DFT results

InScCa (P6_3/mmc)
functional: r2SCAN
bulk modulus: 48 GPa